{"formula": "AlCd2AgO4", "sg": "I-42m, tetragonal", "xc": "B3LYP", "static k value": 10}
{"formula": "Tl2InPu3O12", "sg": "C2", "xc": "r2SCAN meta-GGA", "enthalpy of formation [eV/atom]": -2.1}
{"formula": "spinel In5CuS8", "case": "at T = 600 K", "xc": "r2SCAN meta-GGA", "frequency at 50% cumulative lattice thermal conductivity [cm-1]": 31, "frequency at 90% cumulative lattice thermal conductivity [cm-1]": 95}
{"formula": "hexagonal La2O3", "sg": "P-3m1", "case": "Y on La's site next to a vacancy of O", "xc": "HSE06 hybrid DFT", "remark": "shallow levels aren't counted", "highest stable charge state [e]": 2, "most negative thermodynamically stable charge state [e]": -2}
{"formula": "spinel Cr2CdO4", "sg": "Fd-3m, cubic", "xc": "PBE0", "calculated band gap E_g [eV]": 4.7}
{"formula": "Ga4GeSb2Te", "sg": "I-4, tetragonal", "case": "temperature: 300", "xc": "HSE06 hybrid DFT", "BTE-predicted c-direction phonon thermal conductivity κ_ph at 300 K in HSE06 [W/mK]": 11.26}
{"formula": "RuOCl2", "sg": "Immm", "case": "at 600 K", "xc": "r2SCAN+rVV10", "remark": "These force constants put the top of the spectrum at 860 cm⁻¹, where frozen waves give 912, so the fit is doubtful", "lattice contribution to the thermal conductivity along a within one grain of size 100 nm [W/mK]": 16, "lattice thermal conductivity along the b axis within a single 100 nm grain [W/mK]": 26, "grain-interior phonon thermal conductivity parallel to c at 100 nm grain size [W/mK]": 0.71}
{"formula": "Li2Ba2SbAs", "sg": "P-6m2", "case": "C on As's site", "xc": "HSE06 hybrid DFT", "remark": "further charges may be stable", "E(+2/0) - E_VBM [eV]": 0.36, "E_CBM - E(+2/0) [eV]": 0.99, "acceptor ionization energy (0/-1) [eV]": 0.89, "E_CBM - E(0/-1) [eV]": 0.45}